Ta2Zr2GeSi (P4mm) was studied in HISS+SOC, where its cell volume equals 106.3 Å³, its number of atoms in the cell equals 6 and its volume per atom equals 17.72 Å³.
Within r2SCAN, Au3As (Pmmn) is found to have a volume of the unit cell (8 atoms) of 156.7 Å³ and a volume per atom of 19.59 Å³.
BaHgTe2 (R-3m) was studied in WC, where its volume of the conventional unit cell (hexagonal axes, 12 atoms) equals 413.9 Å³ and its volume per atom equals 34.49 Å³.
K2WO4 (C2/m) was studied in HSE06, where its conventional cell volume equals 527.2 Å³, its number of atoms in the cell equals 28 and its volume per atom equals 18.83 Å³.
HgZn3STe3 (Amm2) was studied in Stillinger-Weber (force field), where its cell volume equals 438.2 Å³ and its number of formula units Z equals 2.
Rb₆Li₂Ag₄Bi₃Sb (Cm, monoclinic) was studied in r2SCAN, where its cell volume (Z = 2) equals 1158 Å³ and its volume per atom equals 36.18 Å³.
HfFe₄P₂ (P4₂/mnm, tetragonal) was studied in r2SCAN, where its unit cell volume (Z = 2) equals 177.1 Å³.
ScCu6Zn6 (Immm) was studied in r2SCAN, where its unit cell volume (Z = 2) equals 350.7 Å³.
Within r²SCAN+D3(BJ), Nb₃VSe₂ (P4mm, tetragonal) is found to have a unit-cell volume (Z = 1) of 108.4 Å³ and a volume per atom of 18.07 Å³.
SrYCuS3 (Cmcm) was studied in HSE06, where its unit cell volume (24 atoms) equals 524.2 Å³.
rock-salt CsBr (Fm-3m) was studied in r2SCAN, where its conventional cell volume (8 atoms) equals 392.0 Å³.
Within r2SCAN, La₃Zn₄Al₂ (C2/m, monoclinic) is found to have a unit-cell volume (18 atoms) of 424.1 Å³.